formula, symmetry, functional, result
O₇PbRb₂Si₂, #15, r²SCAN, principal component of the electric field gradient at the rubidium site -2.55 ×10²¹ V/m²; Rb-site field-gradient asymmetry parameter 0.73; modulus of the rubidium nuclear quadrupole coupling e²Qq/h 8.24 MHz; highest NQR transition frequency for Rb 4.47 MHz; principal component of the electric field gradient at the lead site 11.4 ×10²¹ V/m²; Pb-site field-gradient asymmetry parameter 0.18
C₁₅H₆F₄Hg₂N₂O, #4, r2SCAN+rVV10, principal component of the electric field gradient at the oxygen site -17.4 ×10²¹ V/m²; O-site field-gradient asymmetry parameter 0.34; modulus of the oxygen nuclear quadrupole coupling e²Qq/h 10.8 MHz; highest NQR transition frequency for O 3.16 MHz
CaK₂O₄Rh, #10, r²SCAN, principal component of the electric field gradient at the calcium site 4.70 ×10²¹ V/m²; Ca-site field-gradient asymmetry parameter 0.27; modulus of the calcium nuclear quadrupole coupling e²Qq/h 4.64 MHz; highest NQR transition frequency for Ca 0.986 MHz; principal component of the electric field gradient at the rhodium site 3.88 ×10²¹ V/m²; Rh-site field-gradient asymmetry parameter 0.35
BaSr2Pt9, R-3m, r²SCAN, principal component of the electric field gradient at the barium site 14.2 ×10²¹ V/m²; Ba-site field-gradient asymmetry parameter 0.00; modulus of the barium nuclear quadrupole coupling e²Qq/h 81.1 MHz; highest NQR transition frequency for Ba 40.5 MHz; principal component of the electric field gradient at the strontium site 0.90 ×10²¹ V/m²; Sr-site field-gradient asymmetry parameter 0.00
Cl₆Cu₂HgNa, #15, r2SCAN+U+rVV10, principal component of the electric field gradient at the sodium site -0.45 ×10²¹ V/m²; Na-site field-gradient asymmetry parameter 0.38; modulus of the sodium nuclear quadrupole coupling e²Qq/h 1.13 MHz; highest NQR transition frequency for Na 0.581 MHz; principal component of the electric field gradient at the copper site -9.66 ×10²¹ V/m²; Cu-site field-gradient asymmetry parameter 0.90
CsLuSeTe₂Zn, #63, r2SCAN+rVV10, principal component of the electric field gradient at the cesium site 6.43 ×10²¹ V/m²; Cs-site field-gradient asymmetry parameter 0.05; modulus of the cesium nuclear quadrupole coupling e²Qq/h 0.533 MHz; highest NQR transition frequency for Cs 0.114 MHz; principal component of the electric field gradient at the lutetium site 7.19 ×10²¹ V/m²; Lu-site field-gradient asymmetry parameter 0.49
Cl₅ITl, #15, r2SCAN+rVV10, principal component of the electric field gradient at the thallium site -23.0 ×10²¹ V/m²; Tl-site field-gradient asymmetry parameter 0.55; principal component of the electric field gradient at the iodine site -177 ×10²¹ V/m²; I-site field-gradient asymmetry parameter 0.02; modulus of the iodine nuclear quadrupole coupling e²Qq/h 2950 MHz; highest NQR transition frequency for I 885 MHz
AsSe₇Sn₄, #8, r2SCAN+rVV10, principal component of the electric field gradient at the arsenic site -7.18 ×10²¹ V/m²; As-site field-gradient asymmetry parameter 0.37; modulus of the arsenic nuclear quadrupole coupling e²Qq/h 54.0 MHz; highest NQR transition frequency for As 27.6 MHz
CaInRh, #189, r²SCAN, principal component of the electric field gradient at the calcium site -1.06 ×10²¹ V/m²; Ca-site field-gradient asymmetry parameter 0.15; modulus of the calcium nuclear quadrupole coupling e²Qq/h 1.05 MHz; highest NQR transition frequency for Ca 0.224 MHz; principal component of the electric field gradient at the indium site -2.14 ×10²¹ V/m²; In-site field-gradient asymmetry parameter 0.28
chalcopyrite AgGaSe2, I-42d, r2SCAN+rVV10, principal component of the electric field gradient at the silver site 4.71 ×10²¹ V/m²; Ag-site field-gradient asymmetry parameter 0.00; principal component of the electric field gradient at the gallium site 0.047 ×10²¹ V/m²; Ga-site field-gradient asymmetry parameter 0.01; modulus of the gallium nuclear quadrupole coupling e²Qq/h 0.195 MHz; highest NQR transition frequency for Ga 0.097 MHz
CuGaMnZn, #47, r²SCAN, principal component of the electric field gradient at the gallium site 5.50 ×10²¹ V/m²; Ga-site field-gradient asymmetry parameter 0.14; modulus of the gallium nuclear quadrupole coupling e²Qq/h 22.7 MHz; highest NQR transition frequency for Ga 11.4 MHz
HfN₂Zr, #194, r²SCAN, principal component of the electric field gradient at the hafnium site 2.07 ×10²¹ V/m²; Hf-site field-gradient asymmetry parameter 0.00; modulus of the hafnium nuclear quadrupole coupling e²Qq/h 169 MHz; highest NQR transition frequency for Hf 36.1 MHz; principal component of the electric field gradient at the zirconium site 1.88 ×10²¹ V/m²; Zr-site field-gradient asymmetry parameter 0.00
GeSeY₂, #141, r2SCAN+rVV10, principal component of the electric field gradient at the selenium site 2.54 ×10²¹ V/m²; Se-site field-gradient asymmetry parameter 0.00
GdO₂Y, #194, r²SCAN, principal component of the electric field gradient at the gadolinium site -49.1 ×10²¹ V/m²; Gd-site field-gradient asymmetry parameter 0.01; modulus of the gadolinium nuclear quadrupole coupling e²Qq/h 1508 MHz; highest NQR transition frequency for Gd 754 MHz; principal component of the electric field gradient at the yttrium site 10.6 ×10²¹ V/m²; Y-site field-gradient asymmetry parameter 0.02
InSbSn₂, #122, r2SCAN+rVV10, principal component of the electric field gradient at the indium site -0.04 ×10²¹ V/m²; principal component of the electric field gradient at the tin site -21.5 ×10²¹ V/m²; Sn-site field-gradient asymmetry parameter 0.58; principal component of the electric field gradient at the antimony site 1.23 ×10²¹ V/m²; Sb-site field-gradient asymmetry parameter 0.00; modulus of the antimony nuclear quadrupole coupling e²Qq/h 16.2 MHz
AlBiO₆Sb, #163, r²SCAN, principal component of the electric field gradient at the oxygen site -10.2 ×10²¹ V/m²; O-site field-gradient asymmetry parameter 0.83; modulus of the oxygen nuclear quadrupole coupling e²Qq/h 6.32 MHz; highest NQR transition frequency for O 1.72 MHz
Zr3SeCl7, P3m1, r2SCAN+rVV10, principal component of the electric field gradient at the zirconium site -3.58 ×10²¹ V/m²; Zr-site field-gradient asymmetry parameter 0.05; modulus of the zirconium nuclear quadrupole coupling e²Qq/h 15.2 MHz; highest NQR transition frequency for Zr 4.56 MHz; principal component of the electric field gradient at the selenium site 1.14 ×10²¹ V/m²; Se-site field-gradient asymmetry parameter 0.05
BaAgP, Cmcm, r2SCAN+rVV10, principal component of the electric field gradient at the phosphorus site -4.15 ×10²¹ V/m²; P-site field-gradient asymmetry parameter 0.62
Cl₃Cs₂O₂Rb₅, #139, r2SCAN+rVV10, principal component of the electric field gradient at the cesium site -17.6 ×10²¹ V/m²; Cs-site field-gradient asymmetry parameter 0.00; modulus of the cesium nuclear quadrupole coupling e²Qq/h 1.46 MHz; highest NQR transition frequency for Cs 0.312 MHz; principal component of the electric field gradient at the oxygen site 0.006 ×10²¹ V/m²; O-site field-gradient asymmetry parameter 0.00
Be₂CsF₈Sc, #148, r²SCAN, principal component of the electric field gradient at the cesium site 10.7 ×10²¹ V/m²; Cs-site field-gradient asymmetry parameter 0.00; modulus of the cesium nuclear quadrupole coupling e²Qq/h 0.887 MHz; highest NQR transition frequency for Cs 0.190 MHz; principal component of the electric field gradient at the beryllium site -0.40 ×10²¹ V/m²; Be-site field-gradient asymmetry parameter 0.00
F₆LiRb₂V, #225, r2SCAN+U, principal component of the electric field gradient at the rubidium site 0.35 ×10²¹ V/m²; Rb-site field-gradient asymmetry parameter 0.00; modulus of the rubidium nuclear quadrupole coupling e²Qq/h 1.12 MHz; highest NQR transition frequency for Rb 0.558 MHz; principal component of the electric field gradient at the lithium site 0.00 ×10²¹ V/m²; principal component of the electric field gradient at the vanadium site 8.39 ×10²¹ V/m²
Y4GaSeS2, P2/m, r²SCAN, principal component of the electric field gradient at the gallium site 6.87 ×10²¹ V/m²; Ga-site field-gradient asymmetry parameter 0.05; modulus of the gallium nuclear quadrupole coupling e²Qq/h 28.4 MHz; highest NQR transition frequency for Ga 14.2 MHz; principal component of the electric field gradient at the selenium site 3.89 ×10²¹ V/m²; Se-site field-gradient asymmetry parameter 0.50
PbTe (lead(II) telluride), #194, r2SCAN+rVV10, principal component of the electric field gradient at the lead site -5.57 ×10²¹ V/m²; Pb-site field-gradient asymmetry parameter 0.00; principal component of the electric field gradient at the tellurium site 2.28 ×10²¹ V/m²; Te-site field-gradient asymmetry parameter 0.00
BaGa₄Pt₂Sr, #38, r²SCAN, principal component of the electric field gradient at the barium site -12.6 ×10²¹ V/m²; Ba-site field-gradient asymmetry parameter 0.78; modulus of the barium nuclear quadrupole coupling e²Qq/h 72.1 MHz; highest NQR transition frequency for Ba 39.6 MHz; principal component of the electric field gradient at the strontium site -7.43 ×10²¹ V/m²; Sr-site field-gradient asymmetry parameter 0.96
F₆KMoNa, #163, r2SCAN+U, principal component of the electric field gradient at the fluorine site 7.47 ×10²¹ V/m²; F-site field-gradient asymmetry parameter 0.47
CeH₇Ni₄Pd, #216, r²SCAN, principal component of the electric field gradient at the cerium site 0.00 ×10²¹ V/m²; principal component of the electric field gradient at the nickel site 0.19 ×10²¹ V/m²; Ni-site field-gradient asymmetry parameter 0.00; modulus of the nickel nuclear quadrupole coupling e²Qq/h 0.734 MHz; highest NQR transition frequency for Ni 0.367 MHz; principal component of the electric field gradient at the palladium site 0.00 ×10²¹ V/m²
VMoO2, Pc, r2SCAN+U, principal component of the electric field gradient at the vanadium site -7.43 ×10²¹ V/m²; V-site field-gradient asymmetry parameter 0.41; modulus of the vanadium nuclear quadrupole coupling e²Qq/h 9.34 MHz; highest NQR transition frequency for V 1.97 MHz; principal component of the electric field gradient at the molybdenum site -15.3 ×10²¹ V/m²; Mo-site field-gradient asymmetry parameter 0.15
AuNP₂Sr₆, #14, r2SCAN+rVV10, principal component of the electric field gradient at the phosphorus site 2.40 ×10²¹ V/m²; P-site field-gradient asymmetry parameter 0.23; principal component of the electric field gradient at the nitrogen site 1.53 ×10²¹ V/m²; N-site field-gradient asymmetry parameter 0.79; modulus of the nitrogen nuclear quadrupole coupling e²Qq/h 0.755 MHz; highest NQR transition frequency for N 0.716 MHz
La3PbC, Pm-3m, r²SCAN, principal component of the electric field gradient at the lanthanum site -36.2 ×10²¹ V/m²; La-site field-gradient asymmetry parameter 0.00; modulus of the lanthanum nuclear quadrupole coupling e²Qq/h 180 MHz; highest NQR transition frequency for La 38.6 MHz; principal component of the electric field gradient at the lead site 0.00 ×10²¹ V/m²; principal component of the electric field gradient at the carbon site 0.00 ×10²¹ V/m²
CdLu₃N, #221, r²SCAN, principal component of the electric field gradient at the lutetium site -29.2 ×10²¹ V/m²; Lu-site field-gradient asymmetry parameter 0.00; modulus of the lutetium nuclear quadrupole coupling e²Qq/h 2460 MHz; highest NQR transition frequency for Lu 527 MHz; principal component of the electric field gradient at the cadmium site 0.00 ×10²¹ V/m²; principal component of the electric field gradient at the nitrogen site 0.00 ×10²¹ V/m²
Au₂GeSc, #63, r²SCAN, principal component of the electric field gradient at the scandium site -0.79 ×10²¹ V/m²; Sc-site field-gradient asymmetry parameter 0.40; modulus of the scandium nuclear quadrupole coupling e²Qq/h 4.18 MHz; highest NQR transition frequency for Sc 0.881 MHz; principal component of the electric field gradient at the germanium site 5.93 ×10²¹ V/m²; Ge-site field-gradient asymmetry parameter 0.66
C₁₁H₁₇CoNO₇S₂, #15, r2SCAN+rVV10, principal component of the electric field gradient at the nitrogen site -7.49 ×10²¹ V/m²; N-site field-gradient asymmetry parameter 0.28; modulus of the nitrogen nuclear quadrupole coupling e²Qq/h 3.70 MHz; highest NQR transition frequency for N 3.03 MHz; principal component of the electric field gradient at the cobalt site -15.3 ×10²¹ V/m²; Co-site field-gradient asymmetry parameter 0.41